DFT results

Compound; Space group; Theory; Result
NbZnGaAl; I-4m2; DFT (r2SCAN); "nearest neighbours (Nb–Ga) 2.65 Å; nearest neighbours (Zn–Al) 2.65 Å"
Au3 Ga4 Sb1 Sr2; No. 115; DFT (r2SCAN); "nearest neighbours (Au–Ga) 2.53 Å; nearest neighbours (Ga–Sb) 2.77 Å; nearest neighbours (Sr–Ga) 3.41 Å"
rhombohedral antimony triiodide; -; r²SCAN+rVV10; nearest neighbours (Sb–I) 3.00 Å
B4 Cr1 Ti1; No. 71; DFT (r2SCAN); "nearest neighbours (B–B) 1.73 Å; nearest neighbours (Cr–B) 2.33 Å; nearest neighbours (Ti–B) 2.33 Å"
Ni1 Sb5 Ti10; No. 97; DFT (r2SCAN); "nearest neighbours (Ni–Sb) 2.60 Å; nearest neighbours (Ti–Ti) 2.60 Å; nearest neighbours (Ti–Ni) 2.73 Å; nearest neighbours (Ti–Sb) 2.75 Å"
Mg1 Se4 Y2; No. 62; r²SCAN+rVV10; "nearest neighbours (Mg–Se) 2.50 Å; nearest neighbours (Y–Se) 2.82 Å"
Fe2 Ni7; No. 162; DFT (r2SCAN); "nearest neighbours (Fe–Ni) 2.47 Å; nearest neighbours (Ni–Ni) 2.47 Å"
Au6 Ba2 Si1 Sn1; No. 166; DFT (r2SCAN); "nearest neighbours (Au–Si) 2.43 Å; nearest neighbours (Au–Sn) 2.74 Å; nearest neighbours (Ba–Au) 3.61 Å"
MgNi; P63/mmc; DFT (r2SCAN); "nearest neighbours (Ni–Ni) 2.36 Å; nearest neighbours (Mg–Ni) 2.50 Å; nearest neighbours (Mg–Mg) 2.83 Å"
LaAgPF; P4/nmm; DFT (r2SCAN); "nearest neighbours (La–F) 2.58 Å; nearest neighbours (Ag–P) 2.68 Å"
Co3 Mn2 Zn1; No. 65; DFT (r2SCAN); "nearest neighbours (Co–Zn) 2.46 Å; nearest neighbours (Mn–Co) 2.49 Å"
Ga1 La3; No. 11; DFT (r2SCAN); nearest neighbours (La–Ga) 3.19 Å
Ag1 Ba2 Ni2; No. 71; DFT (r2SCAN); "nearest neighbours (Ni–Ni) 2.43 Å; nearest neighbours (Ni–Ag) 2.65 Å; nearest neighbours (Ba–Ni) 3.15 Å"
Cu1 Ni1 Y1 Zn1; No. 160; DFT (r2SCAN); "nearest neighbours (Ni–Zn) 2.43 Å; nearest neighbours (Cu–Zn) 2.47 Å; nearest neighbours (Y–Ni) 2.74 Å"
potassium neodymium tungstate (KNdW2O8); No. 12; DFT (r2SCAN); "nearest neighbours (W–O) 1.77 Å; nearest neighbours (Nd–O) 2.43 Å; nearest neighbours (K–O) 2.57 Å"
Ga1 Mn1 Se3; No. 36; r²SCAN+rVV10; "nearest neighbours (Ga–Se) 2.36 Å; nearest neighbours (Mn–Se) 2.54 Å"